DFT results

Crystal; Space group; System; Theory; Frequency below which phonons contribute 50% of κ_L in 100 nm grains [cm⁻¹]; Frequency below which phonons contribute 90% of κ_L in 100 nm grains [cm⁻¹]
Bi2 Fe1 O8 Pd3; P-1, no. 2; evaluated at temperature T = 300 K; r2SCAN+U; 66; 238
Cr2 Mn1 Ni1 O6; R3, no. 146; evaluated at temperature T = 300 K; r2SCAN+U; 134; 271
F6 Ga1 Mo1; R-3, no. 148; evaluated at temperature T = 300 K; r2SCAN+U; 78; 190
M-fergusonite TbNbO4; -; evaluated at temperature T = 600 K; r2SCAN; 83; 409